First-principles data

formula; space group; functional; remark; result
As4CoPdSr2; Amm2, orthorhombic; DFT (r2SCAN); -; "log moment slope with log volume 3.90; hydrostatic bulk modulus 68.7 GPa"
Mn8Nb3V; P1, triclinic; DFT (r2SCAN); -; "log moment slope with log volume 1.66; hydrostatic bulk modulus 102 GPa"
AlFe6Si; P4/mmm, tetragonal; DFT (r2SCAN); -; "log moment slope with log volume 0.68; hydrostatic bulk modulus 169 GPa"
MnV2W; P4/mmm, tetragonal; DFT (r2SCAN); -; "log moment slope with log volume 2.38; hydrostatic bulk modulus 151 GPa"
CrPdV2; P4/mmm, tetragonal; DFT (r2SCAN); -; log moment slope with log volume 2.99
Fe2Ni6Rh; C2/m, monoclinic; DFT (r2SCAN); -; "log moment slope with log volume 0.49; hydrostatic bulk modulus 214 GPa"
LaOSe2Ti; C2/m, monoclinic; DFT (r2SCAN); -; "log moment slope with log volume 0.65; hydrostatic bulk modulus 92.9 GPa"
BaIn5Sr4; P4/mmm, tetragonal; DFT (r2SCAN); -; "log moment slope with log volume 5.31; hydrostatic bulk modulus 25.5 GPa"
Al13Mn4Si4; F-43m, cubic; DFT (r2SCAN); -; "log moment slope with log volume 6.02; hydrostatic bulk modulus 104 GPa"
F13Sb2; P-1, triclinic; r2SCAN+rVV10; -; "log moment slope with log volume 0.04; hydrostatic bulk modulus 13.8 GPa"
Fe2Ga2S5; P63/mmc, hexagonal; r2SCAN+rVV10; -; "log moment slope with log volume 0.17; hydrostatic bulk modulus 45.1 GPa"
Cu3CrTe3S; R3m; DFT (r2SCAN); -; "log moment slope with log volume -0.37; hydrostatic bulk modulus 33.7 GPa"
NbFeNiRu; Pmmm; DFT (r2SCAN); -; "log moment slope with log volume 1.26; hydrostatic bulk modulus 214 GPa"
O6ReSr2Tm; Fm-3m, cubic; DFT (r2SCAN); 4f moments left out; "log moment slope with log volume 0.08; hydrostatic bulk modulus 166 GPa"
Mn4InAlC2; P-6m2; DFT (r2SCAN); -; "log moment slope with log volume 0.69; hydrostatic bulk modulus 141 GPa"
Al3NiZr2; P63/mmc, hexagonal; DFT (r2SCAN); -; "log moment slope with log volume 1.31; hydrostatic bulk modulus 129 GPa"